Simulation summary

crystal	symmetry	functional	result
HfIrAl5	P4/mmm	DFT (r2SCAN)	shortest Ir–Al distance 2.50 Å; distance between nearest aluminum atoms 2.73 Å; shortest Hf–Al distance 2.89 Å
trigonal Br1 Ga1 La1	#164	r²SCAN+rVV10	distance between nearest gallium atoms 2.56 Å; shortest La–Br distance 3.08 Å; shortest La–Ga distance 3.08 Å
cubic Al1 Hf1 Ni1 Pt1	#216	DFT (r2SCAN)	shortest Hf–Ni distance 2.71 Å; shortest Ni–Al distance 2.71 Å; shortest Pt–Al distance 2.71 Å
orthorhombic La2 Pd1 Ru1	#38	DFT (r2SCAN)	shortest La–Ru distance 2.35 Å; shortest Ru–Pd distance 2.98 Å; shortest La–Pd distance 2.99 Å
CsUF5	Imma	r²SCAN+U	shortest U–F distance 2.13 Å; shortest Cs–F distance 3.01 Å
orthorhombic Pt2 Ru1 Y5	#55	DFT (r2SCAN)	shortest Y–Ru distance 2.70 Å; shortest Y–Pt distance 2.96 Å
tetragonal Fe1 Nb4 P1	#124	DFT (r2SCAN)	distance between nearest iron atoms 2.50 Å; distance between nearest phosphorus atoms 2.50 Å; shortest Nb–Fe distance 2.63 Å
monoclinic C14H10Li2O6	#14	r²SCAN+rVV10	shortest H–O distance 0.98 Å; shortest H–C distance 1.08 Å; shortest C–O distance 1.25 Å; distance between nearest carbon atoms 1.37 Å; shortest Li–O distance 1.87 Å
CsNaThTe3	P21/m	r²SCAN+rVV10	shortest Na–Te distance 3.01 Å; shortest Th–Te distance 3.06 Å; shortest Cs–Te distance 3.83 Å
CaGe2Br6	C2/m	r²SCAN+rVV10	shortest Ge–Br distance 2.81 Å; shortest Ca–Br distance 2.87 Å
trigonal ordered Hf0.5Zr1.5BiAs	#156	DFT (r2SCAN)	shortest Hf–As distance 2.66 Å; shortest Zr–As distance 2.68 Å; shortest Hf–Bi distance 3.01 Å; shortest Zr–Bi distance 3.03 Å
orthorhombic Au1 Pu1 Se3 Tl1	#63	r²SCAN+rVV10	shortest Au–Se distance 2.53 Å; shortest Pu–Se distance 2.84 Å; shortest Tl–Se distance 3.32 Å
triclinic Br1 Hg2 Se2	#2	r²SCAN+rVV10	distance between nearest selenium atoms 2.48 Å; shortest Hg–Se distance 2.50 Å; shortest Hg–Br distance 2.86 Å
tetragonal ordered Hf0.5Ti0.5FeCoAl	#115	DFT (r2SCAN)	shortest Co–Al distance 2.51 Å; shortest Fe–Al distance 2.51 Å; shortest Ti–Co distance 2.51 Å; shortest Ti–Fe distance 2.51 Å; shortest Hf–Co distance 2.57 Å
tetragonal Nb5 O15 Sr3	#127	DFT (r2SCAN)	shortest Nb–O distance 1.96 Å; shortest Sr–O distance 2.69 Å
tetragonal Na2 Sb1 Se4 Tl1	#119	r²SCAN+rVV10	shortest Sb–Se distance 2.82 Å; shortest Tl–Se distance 2.85 Å; shortest Na–Se distance 2.89 Å
rhombohedral Ba4 K1 Np3 O12	#148	r²SCAN+U	shortest Np–O distance 1.97 Å; shortest K–O distance 2.52 Å; shortest Ba–O distance 2.69 Å
monoclinic B1 Ce1 Mo1 O6	#14	r²SCAN+U	shortest B–O distance 1.33 Å; shortest Mo–O distance 1.75 Å; shortest Ce–O distance 2.42 Å
orthorhombic B1 Ni3 Y1	#74	DFT (r2SCAN)	shortest Ni–B distance 1.99 Å; shortest Y–B distance 2.88 Å
monoclinic B4 Ba1 Mo3 O12	#5	r²SCAN+U	shortest B–O distance 1.33 Å; shortest Mo–O distance 1.98 Å; shortest Ba–O distance 2.58 Å
tetragonal ordered NiPdSn0.5Si0.5	#99	DFT (r2SCAN)	shortest Ni–Si distance 2.27 Å; shortest Pd–Si distance 2.35 Å; shortest Ni–Sn distance 2.55 Å
K3TlCl6	P21/c	r²SCAN+rVV10	shortest Tl–Cl distance 2.59 Å; shortest K–Cl distance 3.02 Å
tetragonal Cu1 Ni4 Sc5	#123	DFT (r2SCAN)	shortest Sc–Ni distance 2.72 Å; shortest Sc–Cu distance 2.79 Å
rhombohedral Al7 Y6	#166	DFT (r2SCAN)	distance between nearest aluminum atoms 2.80 Å; distance between nearest yttrium atoms 3.08 Å
orthorhombic Ca1 Pd1 Sn6	#38	DFT (r2SCAN)	shortest Pd–Sn distance 2.81 Å; distance between nearest tin atoms 3.04 Å; shortest Ca–Sn distance 3.34 Å
rhombohedral S1 Se1 V1	#166	r²SCAN+rVV10	shortest V–S distance 2.34 Å; shortest V–Se distance 2.51 Å
cubic Ba2 La1 O6 Sb1	#201	DFT (r2SCAN)	shortest Sb–O distance 1.99 Å; shortest La–O distance 2.36 Å; shortest Ba–O distance 2.86 Å
CaAg4F6	P1	DFT (r2SCAN)	shortest Ag–F distance 2.20 Å; shortest Ca–F distance 2.26 Å
monoclinic Au1 K1 S3 Zr1	#11	DFT (r2SCAN)	shortest Au–S distance 2.43 Å; shortest Zr–S distance 2.54 Å; shortest K–S distance 3.15 Å
monoclinic Ba5 Co4 Mn1 O14	#4	r²SCAN+U	shortest Co–O distance 1.74 Å; shortest Mn–O distance 1.87 Å; shortest Ba–O distance 2.64 Å
trigonal ordered ScMg0.5Zn1.5	#164	DFT (r2SCAN)	shortest Sc–Zn distance 2.82 Å; shortest Mg–Zn distance 2.83 Å
monoclinic Ag1 Ir1 S2	#13	DFT (r2SCAN)	shortest Ir–S distance 2.36 Å; shortest Ag–S distance 2.41 Å